Ca2LaTl (P4/mmm, no. 123) by r2SCAN -> ρ 5.31 g/cc, decomposition energy (negative if stable) 82 meV per atom, E_coh 2.81 eV per atom, density of states at the Fermi level 0.43 per eV per atom
Y2(C2O4)3 (C2/m, no. 12) by HSE06 -> computed energy band gap 4.35 eV
Ruddlesden–Popper Sr3V2O7 by r²SCAN+U (remark: the magnetic order is undecided) -> largest atomic magnetic moment 0.75 μB, magnetization 0.00 T
Mg5NiMnO8 (Immm, no. 71) by r²SCAN+U -> largest atomic magnetic moment 2.85 μB, magnetization 0.41 T, spin polarization ratio at the Fermi energy (absolute value) 94 %, energy advantage of parallel spin alignment over the best alternative arrangement 35.1 meV per magnetic atom
MgBi (P-3m1, no. 164) by r²SCAN+rVV10 -> ρ 6.26 g/cc, decomposition energy (negative if stable) 89 meV per atom, E_coh 2.35 eV per atom, density of states at the Fermi level 0.18 per eV per atom
CsRaI3 (Pnma, no. 62) by PBE -> ρ 4.12 g/cc, E_coh 2.88 eV per atom
FeSbO4 (ferric antimonate) (I41md, no. 109), double counting: following, kelvin: 600 by PBEsol+DMFT at 600 K, paramagnetic -> paramagnetic DMFT band gap 1.8 eV, largest dynamically screened local magnetic moment along a single axis in the paramagnetic phase (DMFT) 4.7 μB, maximum instantaneous local moment along a single axis (DMFT) 4.74 μB
RbCaI3 (R-3c, no. 167) by r²SCAN+rVV10 -> enthalpy of formation -1.78 eV per atom